First-principles data

r2SCAN meta-GGA run on Ca2P6O17 in P2_1 finished: density = 2.84 g/cm³, energy above competing phases = 13 meV/atom, cohesive energy = 5.46 eV/atom
r2SCAN meta-GGA run on InHg2AgSe2S2 in Cm finished: density = 6.500 g/cm³, mean distance to the nearest neighbour = 2.544 Å, lattice constant a = 11.86 Å, lattice constant b = 8.526 Å, lattice constant c = 8.552 Å, β of the conventional cell = 90.41 °
r2SCAN meta-GGA run on HfTmN2 in P6_3/mmc finished: density = 12.50 g/cm³, energy above competing phases = 87 meV/atom, states at Fermi level = 0.35 per eV per atom
r2SCAN meta-GGA run on Al35SbB12N48 in P1 finished: density = 3.33 g/cm³, energy above competing phases = 262 meV/atom, cohesive energy = 5.78 eV/atom
r2SCAN meta-GGA run on GaRbCs2O3 in C2/m finished: density = 4.97 g/cm³
r2SCAN+rVV10 run on amorphous Ga52Zn48 oxide (remark: a learned potential made the glass) finished: density = 5.268 g/cm³, Young's modulus = 98.242 GPa, mean coordination of the cations = 4.391, mean bond length = 1.934 Å, formation energy = -1.801 eV/atom
r2SCAN meta-GGA run on Li2O in P-3 finished: density = 2.14 g/cm³, energy above competing phases = 122 meV/atom, cohesive energy = 3.86 eV/atom [observed: Li2O (Fm-3m): density = 2013 kg/m³ (298 K); Li2O (antifluorite, Fm-3m): cohesive energy = 279.5 kcal/mol]
r2SCAN meta-GGA run on Ba10Gd2Y3Cu15O35 in P2/m finished: density = 6.67 g/cm³, energy above competing phases = 9 meV/atom, cohesive energy = 5.10 eV/atom, states at Fermi level = 0.16 per eV per atom
r2SCAN+rVV10 run on amorphous indium magnesium zinc tin oxide (Mg/(In+Mg+Zn+Sn) = 0.16, Zn/(In+Mg+Zn+Sn) = 0.14, Sn/(In+Mg+Zn+Sn) = 0.08) (remark: a learned potential made the glass) finished: density = 6.272 g/cm³, Young's modulus = 107.706 GPa, mean coordination of the cations = 5.331, mean bond length = 2.117 Å, formation energy = -1.896 eV/atom
DFT (PBEsol) run on ordered Hf0.25Zr0.75C in Pm-3m finished: density = 8.237 g/cm³, mean distance to the nearest neighbour = 2.327 Å, lattice constant a = 4.654 Å, mean distance from Zr to its 6 nearest neighbours = 2.327 Å, mean distance from Hf to its 6 nearest neighbours = 2.327 Å
r2SCAN meta-GGA run on TaO2I in Cmcm finished: density = 7.15 g/cm³, energy above competing phases = -17 meV/atom, cohesive energy = 6.07 eV/atom
r2SCAN meta-GGA run on SnGaAg2Sr in I4mm finished: density = 6.897 g/cm³, mean distance to the nearest neighbour = 2.825 Å, lattice constant a = 4.661 Å, lattice constant c = 10.90 Å, mean distance from the Sn site to its 5 nearest neighbours = 2.764 Å